DFT-r2SCAN gives LaTaN<sub>3</sub> (P1) a nearest neighbours (N–N) of 1.43 Å, a nearest neighbours (Ta–N) of 1.92 Å and a nearest neighbours (La–N) of 2.53 Å.
r2SCAN+U gives brownmillerite Ca<sub>2</sub>Co<sub>2</sub>O<sub>5</sub> (Pbcm) a nearest neighbours (Co–O) of 1.80 Å and a nearest neighbours (Ca–O) of 2.29 Å.
DFT-r2SCAN gives Y6Mg5Bi (Immm) a nearest neighbours (Y–Mg) of 3.19 Å and a nearest neighbours (Y–Bi) of 3.30 Å.
r2SCAN+rVV10 gives Cs<sub>2</sub>TlSb (P2<sub>1</sub>/m) a nearest neighbours (Tl–Sb) of 3.00 Å and a nearest neighbours (Cs–Sb) of 3.85 Å.
DFT-r2SCAN gives Ba<sub>3</sub>BeON<sub>2</sub> (P4/mmm) a nearest neighbours (Be–N) of 1.55 Å, a nearest neighbours (Ba–O) of 2.60 Å and a nearest neighbours (Ba–N) of 2.86 Å.
DFT-r2SCAN gives Ba3Ag2Al7 (R-3m) a nearest neighbours (Ag–Al) of 2.74 Å, a nearest neighbours (Al–Al) of 2.91 Å, a nearest neighbours (Ba–Ag) of 3.43 Å and a nearest neighbours (Ba–Al) of 3.48 Å.
DFT-r2SCAN predicts that Mg<sub>14</sub>MnGa (Amm2) has a nearest neighbours (Mg–Ga) of 3.00 Å, a nearest neighbours (Mg–Mn) of 3.00 Å and a nearest neighbours (Mg–Mg) of 3.04 Å.
r2SCAN+rVV10 gives CsTlAgCl4 (Cmcm) a nearest neighbours (Ag–Cl) of 2.51 Å, a nearest neighbours (Tl–Cl) of 3.23 Å and a nearest neighbours (Cs–Cl) of 3.28 Å.
DFT-r2SCAN gives cotunnite-type calcium fluoride a nearest neighbours (Ca–F) of 2.29 Å.
r2SCAN+rVV10 predicts that K<sub>4</sub>UNp<sub>3</sub>S<sub>8</sub> (R-3m) has a nearest neighbours (Np–S) of 2.83 Å, a nearest neighbours (U–S) of 2.83 Å and a nearest neighbours (K–S) of 3.19 Å.
DFT-r2SCAN gives EuCu<sub>2</sub>Sn<sub>2</sub> (C2/m) a nearest neighbours (Cu–Cu) of 2.58 Å, a nearest neighbours (Cu–Sn) of 2.59 Å and a nearest neighbours (Eu–Cu) of 3.15 Å.
DFT-r2SCAN gives Cs<sub>4</sub>K<sub>2</sub>CuSi<sub>2</sub>O<sub>8</sub> (P4<sub>2</sub>/mnm) a nearest neighbours (Si–O) of 1.63 Å, a nearest neighbours (Cu–O) of 1.96 Å, a nearest neighbours (K–O) of 2.71 Å and a nearest neighbours (Cs–O) of 2.99 Å.
r2SCAN+U gives Sr3MnTi2O9 (P-3m1) a nearest neighbours (Mn–O) of 1.90 Å, a nearest neighbours (Ti–O) of 1.95 Å and a nearest neighbours (Sr–O) of 2.72 Å.
DFT-r2SCAN gives LaY<sub>3</sub>Ag<sub>4</sub> (P4/mmm) a nearest neighbours (Y–Ag) of 3.12 Å and a nearest neighbours (La–Ag) of 3.25 Å.
DFT-r2SCAN gives KCuF<sub>5</sub> (Immm) a nearest neighbours (Cu–F) of 1.76 Å and a nearest neighbours (K–F) of 2.84 Å.
r2SCAN+rVV10 predicts that K<sub>3</sub>Ce<sub>2</sub>TmS<sub>6</sub> (C2/m) has a nearest neighbours (Tm–S) of 2.74 Å, a nearest neighbours (Ce–S) of 2.86 Å and a nearest neighbours (K–S) of 3.16 Å.
DFT-r2SCAN gives Mg3CoPd2In3 (P-62m) a nearest neighbours (Co–In) of 2.65 Å, a nearest neighbours (Pd–In) of 2.79 Å and a nearest neighbours (Mg–Pd) of 2.86 Å.
r2SCAN+U predicts that Ca<sub>2</sub>ZnFeSi<sub>4</sub>O<sub>12</sub> (C2) has a nearest neighbours (Si–O) of 1.59 Å, a nearest neighbours (Zn–O) of 2.07 Å, a nearest neighbours (Fe–O) of 2.09 Å and a nearest neighbours (Ca–O) of 2.33 Å.
r2SCAN+rVV10 predicts that Mn<sub>3</sub>PtTe<sub>8</sub> (R-3m) has a nearest neighbours (Pt–Te) of 2.69 Å and a nearest neighbours (Mn–Te) of 2.71 Å.
DFT-r2SCAN gives Ba3ZrNb2O9 (P-3m1) a nearest neighbours (Nb–O) of 2.04 Å, a nearest neighbours (Zr–O) of 2.11 Å and a nearest neighbours (Ba–O) of 2.91 Å.
DFT-r2SCAN predicts that Ba<sub>5</sub>In<sub>2</sub>Bi (I4/mcm) has a nearest neighbours (In–In) of 2.92 Å, a nearest neighbours (Ba–In) of 3.64 Å and a nearest neighbours (Ba–Bi) of 3.84 Å.
DFT-r2SCAN predicts that KLiMnS<sub>2</sub> (I-4m2) has a nearest neighbours (Li–S) of 2.41 Å, a nearest neighbours (Mn–S) of 2.41 Å and a nearest neighbours (K–S) of 3.46 Å.
DFT-r2SCAN gives RuPd<sub>3</sub>As<sub>2</sub> (Ibam) a nearest neighbours (Pd–As) of 2.40 Å and a nearest neighbours (Ru–As) of 2.40 Å.
DFT-r2SCAN predicts that DyZn<sub>5</sub> (P6/mmm) has a nearest neighbours (Zn–Zn) of 2.56 Å and a nearest neighbours (Dy–Zn) of 3.04 Å.
DFT-r2SCAN gives Tm<sub>2</sub>NiSn<sub>6</sub> (Cmmm) a nearest neighbours (Ni–Sn) of 2.67 Å, a nearest neighbours (Sn–Sn) of 2.94 Å and a nearest neighbours (Tm–Sn) of 3.14 Å.
DFT-r2SCAN gives CaIn<sub>2</sub>GaSn (Cmcm) a nearest neighbours (In–In) of 2.95 Å, a nearest neighbours (In–Sn) of 3.14 Å and a nearest neighbours (Ca–Ga) of 3.20 Å.
DFT-r2SCAN predicts that Cr<sub>5</sub>C<sub>2</sub> (C2/c) has a nearest neighbours (Cr–C) of 2.03 Å.
r2SCAN+rVV10 gives SrBiSb (P2<sub>1</sub>/m) a nearest neighbours (Sb–Sb) of 2.98 Å, a nearest neighbours (Bi–Bi) of 3.08 Å and a nearest neighbours (Sr–Sb) of 3.41 Å.
DFT-r2SCAN gives Ba<sub>4</sub>MgAu (P2<sub>1</sub>/m) a nearest neighbours (Ba–Au) of 3.32 Å and a nearest neighbours (Ba–Mg) of 3.55 Å.
r2SCAN+rVV10 predicts that GaAlSbAs (R3m) has a nearest neighbours (Al–As) of 2.45 Å, a nearest neighbours (Ga–As) of 2.53 Å and a nearest neighbours (Al–Sb) of 2.60 Å.
r2SCAN+rVV10 gives SnSbSe3 (P21/m) a nearest neighbours (Sb–Se) of 2.74 Å and a nearest neighbours (Sn–Se) of 2.78 Å.
DFT-r2SCAN predicts that La<sub>2</sub>RuGa<sub>6</sub> (Fm-3m) has a nearest neighbours (Ru–Ga) of 2.55 Å and a nearest neighbours (La–Ga) of 3.18 Å.